Computed values

According to r²SCAN with HSE06 band edges, Zn on Ga's site in inverse spinel MgGa2O4 (Imma) (site 4e at 0 0.25 0.63, in the growth that favours it most) (remark: further charges may be stable) has a formation energy (charge 0, Fermi level at VBM) of 1.60 eV and a formation energy (charge -1, Fermi level at VBM) of 3.12 eV.
At the r²SCAN+rVV10 with HSE06 band edges level, interstitial H in zinc-blende InAs (F-43m) (in the growth that favours it most) shows a formation energy (charge +1, Fermi level at VBM) of 1.21 eV and a formation energy (charge 0, Fermi level at VBM) of 1.63 eV.